Computed values

ordered Rb₁.₅Li₀.₅USe₃ in C2/m, no. 12
functional: r2SCAN+rVV10
μ_0M_s: 0.13 T
spin polarization at the Fermi level: 100 %

Hf₆CoBi₂ in P6̄2m, no. 189
functional: r2SCAN meta-GGA
resistivity–mean free path product along the worst axis: 65.3 ×10⁻¹⁶ Ω m²

AlB₂N₃ in Cmc2₁, no. 36, at 4 GPa
functional: MN12-SX
computed E_g^dir: 6.300 eV

ordered Mg₀.₃₇₅Zn₀.₆₂₅Se₀.₅Te₀.₅ in Pm, no. 6, neutral point defect V_Te (site 1 of 4), 32-atom cell
functional: evGW@r2SCAN
computed largest eigenvalue gap in the neighborhood of the Fermi level: 2.553 eV
computed energy separation between the highest filled and lowest empty states: 2.553 eV

HfV3C2As2 in P3m1
functional: r2SCAN meta-GGA
volume per atom: 12.7 Å³ per atom

C₂₀H₁₅FN₂O₂ in P1̄, no. 2
functional: r2SCAN+rVV10
mean C Bader volume: 9.8 Å³
mean H Bader volume: 6.7 Å³
mean O Bader volume: 13.6 Å³
mean N Bader volume: 14.8 Å³
mean F Bader volume: 14.8 Å³

BaMgAu4Sn2 in R-3m
functional: r2SCAN meta-GGA
Ba 5d PDOS at E_F (states/eV/Ba atom): 0.53
Au 5d PDOS at E_F (states/eV/Au atom): 0.068
Sn 5s PDOS at E_F (states/eV/Sn atom): 0.054
Sn 5p PDOS at E_F (states/eV/Sn atom): 0.47

Y4MgSe7 in Cm
functional: r2SCAN+rVV10
formation enthalpy: -2.06 eV atom⁻¹

TaNiGe in Pnma, no. 62, (100) slab, 9.3 Å film
functional: r2SCAN meta-GGA
average distance from each atom to its closest neighbor: 2.428 Å
slab thickness d between the centres of the outermost atoms: 9.086 Å
shortest nearest-neighbor distance: 2.274 Å

Sr₂(HF₂)(PF₆)F₂ in P1̄, no. 2
functional: r2SCAN meta-GGA
effective mass of electrons: 0.63 m₀

SrGaH₅ in F4̄3m, no. 216, on the lattice of BaGaH5
functional: HSE06 hybrid DFT
average distance from each atom to its closest neighbor: 1.968 Å
mean distance between the strontium site and the 16 closest atoms: 2.916 Å

Sc6Se2S in P21/c
functional: r2SCAN meta-GGA
volume per atom: 20.9 Å³ per atom

Lu2CS in R-3m
functional: r2SCAN meta-GGA
volume per atom: 17.4 Å³ per atom

La₄MnOS₆ in P6₃mc, no. 186
functional: r2SCAN meta-GGA
barrier height for polarisation switching, upper bound: 149 meV per atom
upper bound to the double-well depth of the polar distortion: 149 meV per atom
upper limit on the intrinsic ferroelectric switching field E_sw: 108 MV/cm
E_nonpolar − E_polar: 149 meV per atom

Co-1212 (Sr₂YCu₂CoO₇)
functional: r2SCAN+U and HSE06
longitudinal e_max: 0.46 C m⁻²
longitudinal d_max: 2.4 pC/N
largest piezoelectric shear constant d: 4.6 pC/N
abs(d_h): 0.0 pC/N
longitudinal g_max: 16.7 mV m/N
maximum thickness-mode electromechanical coupling coefficient k_t²: 0.6 %

BaAuF6 in C2/m
functional: HSE06 hybrid DFT
computed E_g^dir: 2.67 eV
computed E_gap with SO coupling: 2.54 eV

Ra₂Mn₂Sb₂O in P6₃/mmc, no. 194
functional: HSE06 hybrid DFT
computed E_g^dir: 1.65 eV

α-potassium tetrabromozincate
functional: r2SCAN+rVV10
hull distance: 0.0 meV per atom
E_coh: 2.95 eV atom⁻¹
ρ_calc: 3.44 g/cm3

interface of SiGe (Ge content 75%) with Si, coherently strained to (110)-oriented Si₀.₂₅Ge₀.₇₅
functional: HSE06 + SOC
conduction band offset ΔE_c (positive if lower in the first layer): -0.466 eV
valence band offset ΔE_v (positive if lower in the second layer): 0.432 eV
computed band gap of the first layer: 0.943 eV
computed band gap of the second layer: 0.909 eV

VMn₄Co₁₀Ge₅ in R3̄m, no. 166
functional: r2SCAN meta-GGA
ω_p: 3.00 eV
r.m.s. Fermi speed: 3.97 ×10⁵ m/s
electrical resistivity times electron MFP: 23.0 ×10⁻¹⁶ Ω m²
smallest intraband plasma frequency: 1.79 eV
plasma frequency along the direction where it is highest: 3.44 eV
resistivity–mean free path product along the best axis: 17.7 ×10⁻¹⁶ Ω m²

Ti₂VAl₃ in Cmmm, no. 65, (010) slab, terminated by TiAl over VAl
functional: r2SCAN meta-GGA
vacuum work function: 4.15 eV

Ta₆NiSn₂ in P6̄2m, no. 189
functional: r2SCAN meta-GGA
shear elastic modulus: 71.8 GPa
Young's modulus (Y): 191 GPa
Poisson ratio (ν): 0.33
ρ_calc: 14.1 g/cm3
bulk modulus (K): 185 GPa
universal anisotropy factor A_U: 0.04

Sn₅W₈O₂₂ in P6₃/m, no. 176, point defect C_O, site 12i at 0.13 0.72 0.0, in the growth that favours it most
functional: r2SCAN with HSE06 band edges
E_f(q = -2, E_F = E_VBM): 6.27 eV

Rb₂LaPuSe₄ in P2/m, no. 10
functional: r2SCAN+rVV10
electron effective mass along the b axis: 6.9 m₀
effective mass of electrons at an angle of 3° to the crystallographic a axis: 9.4 m₀

Fe₃Co₂Ga₃ in R3m, no. 160
functional: r2SCAN meta-GGA
total magnetic moment per atom: 1.24 μB per atom

Lu2Sn2O7 in Fd-3m
functional: r2SCAN meta-GGA
self-trapped hole level depth: 1.25 eV
self-trapping energy for holes: 0.39 eV
O-centered hole polaron level depth: 1.25 eV

NaH₃PNO₃ in P6₃, no. 173, point defect Ag_Na, 1 in 6
functional: HSE06 hybrid DFT
remark: doubtful: the cell isn't fully relaxed
computed largest eigenvalue gap in the neighborhood of the Fermi level: 5.796 eV
computed energy separation between the highest filled and lowest empty states: 5.796 eV

BiSF in P4/nmm, no. 129
functional: MS-B86bl
volume per atom: 18.2 Å³ per atom

amorphous Si62La38 oxide
functional: r2SCAN+rVV10
remark: a learned potential made the glass
harmonic c_V at 500 K: 0.588 J/g·K
harmonic c_V at 600 K: 0.617 J/g·K

ScMg2TiCu4 in P4/mmm
functional: r2SCAN meta-GGA
mean Sc Bader volume: 11.6 Å³
mean Mg Bader volume: 5.7 Å³
mean Ti Bader volume: 11.3 Å³
mean Cu Bader volume: 21.8 Å³

ScI₄ in P1̄, no. 2
functional: r2SCAN+rVV10
computed band gap: 1.70 eV

LiCuGeSe₃ in P1, no. 1, 1 + 1 superlattice
functional: HSE12s
computed band gap: 1.28 eV